r2SCAN predicts that orthorhombic Sc₃Ag₂Al [Cmmm, no. 65] has a bulk modulus B0 of 86 GPa.

r2SCAN gives the (100) surface of Rb3NaTiO4 [P21/c] (ending in Rb over O) a change in distance of the outermost Rb atoms from the slab midplane on relaxation of -0.19 Å.

r2SCAN predicts that orthorhombic HfCoRhCu [Pmmm, no. 47] has a mean interband ε″ (800–2500 nm) of 20.

r2SCAN with HSE06 band edges gives a S self-interstitial (Sᵢ) in cubic Cd₃BeS₄ [P4̄3m, no. 215] a number of singly occupied orbitals in the +2 charge state of 0.00, a number of singly occupied orbitals in the +1 charge state of 1, a number of singly occupied orbitals in the 0 charge state of 0.00 and a number of singly occupied orbitals in the -2 charge state of 0.00.

HSE06 predicts that orthorhombic BiZn₂IrO₈ [Cmmm, no. 65] has a calculated Eg^dir of 0.88 eV, a calculated fundamental gap including spin–orbit effects of 0.42 eV and a calculated spin-orbit-corrected direct band-gap energy of 0.88 eV.

r2SCAN predicts that BaGa2SiS6 [P1] has a bulk modulus B0 of 37 GPa.

TM gives trigonal Pd₂In₃ [P3̄m1, no. 164] a D(E) averaged from about 0.2 eV below to about 0.2 eV above EF of 0.294 states/eV per atom.

r2SCAN predicts that Ni substituting for Al (next to 3 P and 1 Sb) in Ga3AlP3Sb [P3m1] (1 in 6) has a substitution energy of 1.61 eV.